Simulation summary

With r²SCAN+rVV10, we obtain for NbP2Ta (space group Pmm2) a calculated band gap of 0.00 eV.